Computed values

monoclinic CuIrNi4TaTe2 (C2/m); r2SCAN meta-GGA; volume of the unit cell: 565.6 Å³; number of formula units Z: 4; volume per atom: 15.71 Å³
NaAgGa2Se4 (I-4); r2SCAN meta-GGA; unit cell volume: 413.1 Å³; number of formula units Z: 2; volume per atom: 25.82 Å³
Y2SnS (I41/amd); PET-OMAD-S (machine-learned potential); unit cell volume (Z = 4): 398.3 Å³
SrV2O6 (C2/m); r2SCAN+D3(BJ); conventional cell volume: 231.3 Å³; number of formula units Z: 2
monoclinic Hf2ZrCN2 (C2); MACE-MPA-0 (machine-learned potential); unit cell volume: 289.0 Å³; number of formula units Z: 4
cubic In2BeS4 (Fd-3m); DFT (PBE); volume of the conventional unit cell (Z = 8): 1133 Å³
cubic SrKSb2O6 (Fm-3m); r2SCAN meta-GGA; unit-cell volume (Z = 4): 540.4 Å³
rhombohedral Sn6Cu3NiCo2 (R-3); PET-OMAD-S (machine-learned potential); unit cell volume (hexagonal axes): 623.0 Å³; number of atoms in the cell: 36; volume per atom: 17.30 Å³
monoclinic Cd2GeO4 (C2/m); r2SCAN+rVV10; conventional cell volume: 160.3 Å³; number of formula units Z: 2
orthorhombic CuTi5 (Cmmm); SOGGA; volume of the conventional unit cell: 188.3 Å³; number of atoms in the cell: 12; volume per atom: 15.69 Å³
MgGe2ZnO4 (Pmm2); rev-vdW-DF2; conventional cell volume: 95.60 Å³; number of atoms in the cell: 8
orthorhombic ordered Ba0.5Sr0.5TiO3 (Pmm2); rigid-ion Morse (force field) (remark: doubtful); volume of the conventional unit cell: 124.5 Å³; number of atoms in the cell: 10
monoclinic Ba3P2F4 (P2/c); r2SCAN meta-GGA; cell volume V (Z = 4): 842.8 Å³
CdHgZnTe3 (Cm); Stillinger-Weber (force field); unit cell volume: 382.9 Å³; number of formula units Z: 2
trigonal Nb2Ta2Sr3Ba2O15 (P3m1); DFT (PBEsol); unit cell volume (24 atoms): 324.7 Å³
InGaTe2 (P3m1); DFT-LDA; unit cell volume: 253.9 Å³; number of formula units Z: 2